Calculated properties

Formula & Symmetry & Functional & Result & lab value \\
\hline
tetragonal Mn$_2$CaSr$_4$O$_6$S$_2$ & No. 115 & r2SCAN meta-GGA & modulus of rigidity 34.5 GPa; Young's modulus 91.7 GPa; Poisson's coefficient ν 0.33; ρ 4.36 g cm⁻³; bulk modulus 88.2 GPa; universal elastic anisotropy index 1.4 & - \\
monoclinic VBa$_2$OF$_6$ & No. 9 & r2SCAN+U & modulus of rigidity 30.0 GPa; Young's modulus 77.5 GPa; Poisson's coefficient ν 0.29; ρ 4.96 g cm⁻³; bulk modulus 62.3 GPa; universal elastic anisotropy index 0.22 & - \\
orthorhombic Al$_4$NiCe & No. 63 & r2SCAN meta-GGA & modulus of rigidity 69.1 GPa; Young's modulus 164 GPa; Poisson's coefficient ν 0.19; ρ 4.80 g cm⁻³; bulk modulus 87.4 GPa; universal elastic anisotropy index 0.19 & - \\
trigonal Ta$_5$Ti$_3$Ca$_6$N$_{14}$ & No. 164 & r2SCAN meta-GGA & modulus of rigidity 157 GPa; Young's modulus 381 GPa & - \\
triclinic W$_4$MgO$_{12}$ & No. 1 & r2SCAN+U & modulus of rigidity 77 GPa; Young's modulus 186 GPa & - \\
orthorhombic Al$_3$Zn$_3$Nb$_2$ & No. 47 & r2SCAN meta-GGA & modulus of rigidity 91.9 GPa; Young's modulus 225 GPa; Poisson's coefficient ν 0.22; ρ 6.33 g cm⁻³; bulk modulus 136 GPa; universal elastic anisotropy index 0.04 & - \\
monoclinic ordered Ag$_2$FeIn$_{0.5}$Al$_{0.5}$O$_4$ & No. 12 & r2SCAN meta-GGA & modulus of rigidity 41 GPa; Young's modulus 114 GPa & - \\
ZrSbH & P4/nmm & r2SCAN meta-GGA & modulus of rigidity 65 GPa; Young's modulus 162 GPa & - \\
cubic Co$_4$Ag$_3$YO$_{12}$ & No. 204 & r2SCAN+U & modulus of rigidity 129 GPa; Young's modulus 327 GPa; Poisson's coefficient ν 0.27; ρ 7.24 g cm⁻³; bulk modulus 232 GPa; universal elastic anisotropy index 0.04 & - \\
β-selenious anhydride & - & r2SCAN+rVV10 & modulus of rigidity 17.7 GPa; Young's modulus 44.6 GPa; Poisson's coefficient ν 0.26; ρ 4.41 g cm⁻³; bulk modulus 26.4 GPa; universal elastic anisotropy index 2.8 & SeO2 (selenolite, tetragonal, P42/mbc): density = 4.161 g/cm³ (299 K, X-ray diffraction) \\
Sc4Pd2PtAg & R-3m & r2SCAN meta-GGA & modulus of rigidity 39.8 GPa; Young's modulus 107 GPa; Poisson's coefficient ν 0.35; ρ 7.89 g cm⁻³; bulk modulus 118 GPa; universal elastic anisotropy index 0.04 & - \\
ScFeRh4Al2 & P4/mmm & r2SCAN meta-GGA & modulus of rigidity 100 GPa; Young's modulus 257 GPa; Poisson's coefficient ν 0.28; ρ 8.39 g cm⁻³; bulk modulus 196 GPa; universal elastic anisotropy index 0.02 & - \\
monoclinic Ti$_5$Li$_7$O$_{12}$ & No. 12 & r2SCAN meta-GGA & modulus of rigidity 84 GPa; Young's modulus 206 GPa & - \\
alphaII-oxovanadium(V) phosphate & - & r2SCAN+rVV10 & modulus of rigidity 52 GPa; Young's modulus 119 GPa & - \\
rhombohedral FeCo$_3$S$_8$ & No. 148 & r2SCAN meta-GGA & modulus of rigidity 80.2 GPa; Young's modulus 198 GPa; Poisson's coefficient ν 0.23; ρ 4.89 g cm⁻³; bulk modulus 124 GPa; universal elastic anisotropy index 0.10 & - \\
monoclinic Ni$_2$TaSe$_2$S & No. 11 & r2SCAN+rVV10 & modulus of rigidity 24.7 GPa; Young's modulus 62.7 GPa; Poisson's coefficient ν 0.27; ρ 7.28 g cm⁻³; bulk modulus 34.4 GPa; universal elastic anisotropy index 5.4 & - \\
monoclinic CdMg$_2$Te$_3$ & No. 9 & r2SCAN+rVV10 & modulus of rigidity 13 GPa; Young's modulus 36 GPa & - \\
LiOH·H2O & C2/m & r2SCAN+rVV10 & modulus of rigidity 17.4 GPa; Young's modulus 45.3 GPa; Poisson's coefficient ν 0.31; ρ 1.59 g cm⁻³; bulk modulus 36.3 GPa; universal elastic anisotropy index 0.98 & density = 1.51 g/cm³ (monoclinic) \\
rhombohedral TiGeO$_3$ & No. 148 & r2SCAN+U+rVV10 & modulus of rigidity 29 GPa; Young's modulus 73 GPa & - \\
orthorhombic Mo$_4$Y$_4$O$_{11}$ & No. 55 & r2SCAN+U & modulus of rigidity 61.0 GPa; Young's modulus 159 GPa; Poisson's coefficient ν 0.31; ρ 6.08 g cm⁻³; bulk modulus 136 GPa; universal elastic anisotropy index 0.57 & - \\
monoclinic Ga$_2$Pt$_2$Ba & No. 14 & r2SCAN meta-GGA & modulus of rigidity 23 GPa; Young's modulus 64 GPa & - \\
SrPtAuAl2 & P4/nmm & r2SCAN meta-GGA & modulus of rigidity 23.6 GPa; Young's modulus 65.4 GPa; Poisson's coefficient ν 0.38; ρ 8.63 g cm⁻³; bulk modulus 93.7 GPa; universal elastic anisotropy index 0.94 & - \\
monoclinic GaAu$_2$La$_8$ & No. 12 & r2SCAN meta-GGA & modulus of rigidity 16.3 GPa; Young's modulus 42.6 GPa; Poisson's coefficient ν 0.30; ρ 7.60 g cm⁻³; bulk modulus 35.7 GPa; universal elastic anisotropy index 0.77 & - \\
triclinic CuV$_2$O$_6$ (copper(II) metavanadate) & No. 2 & r2SCAN meta-GGA & modulus of rigidity 30 GPa; Young's modulus 72 GPa & - \\
tetragonal Sn$_2$Ag$_2$Sr & No. 139 & r2SCAN meta-GGA & modulus of rigidity 14.6 GPa; Young's modulus 40.3 GPa; Poisson's coefficient ν 0.38; ρ 6.96 g cm⁻³; bulk modulus 54.4 GPa; universal elastic anisotropy index 0.66 & - \\
tetragonal SnIn$_2$HgAs$_4$ & No. 121 & r2SCAN+rVV10 & modulus of rigidity 27 GPa; Young's modulus 70 GPa & - \\
hexagonal Zn$_2$Ba$_2$As$_2$O & No. 194 & r2SCAN meta-GGA & modulus of rigidity 36.7 GPa; Young's modulus 91.2 GPa; Poisson's coefficient ν 0.24; ρ 5.82 g cm⁻³; bulk modulus 58.6 GPa; universal elastic anisotropy index 0.17 & - \\
Sr3ScV2O9 & P-3m1 & r2SCAN+U & modulus of rigidity 98.9 GPa; Young's modulus 250 GPa; Poisson's coefficient ν 0.26; ρ 5.14 g cm⁻³; bulk modulus 175 GPa; universal elastic anisotropy index 0.01 & - \\
monoclinic MoNdBa$_2$O$_6$ & No. 12 & r2SCAN+U & modulus of rigidity 45.0 GPa; Young's modulus 121 GPa; Poisson's coefficient ν 0.35; ρ 6.47 g cm⁻³; bulk modulus 134 GPa; universal elastic anisotropy index 1.6 & - \\
MoSeS & P-3m1 & r2SCAN+rVV10 & modulus of rigidity 37 GPa; Young's modulus 91 GPa & - \\
tetragonal Zn$_7$WSm$_{16}$Sb$_{32}$ & No. 121 & r2SCAN+rVV10 & modulus of rigidity 37 GPa; Young's modulus 93 GPa & - \\
cubic Bi$_4$Au$_3$La$_3$ & No. 220 & r2SCAN+rVV10 & modulus of rigidity 39 GPa; Young's modulus 99 GPa & - \\